Simulation summary

We ran r2SCAN meta-GGA on In4Rh2Ti5 (Pbam, orthorhombic) and found that its zz component of the Rh electric-field-gradient tensor in its principal axis system is 8.14 ×10²¹ V/m² and its asymmetry parameter of the electric field gradient at Rh is 0.49. When BaLa2O5Pt (P4/mbm, tetragonal) is calculated with GW (G0W0 from r2SCAN), the calculated min. direct gap is 4.24 eV, the spectral weight of the quasiparticle peak at the VBM is 0.76, the QP renormalization factor Z_CBM is 0.82, the calculated Eg^SOC is 3.83 eV and the calculated smallest same-k valence-to-conduction gap with SOC is 3.97 eV.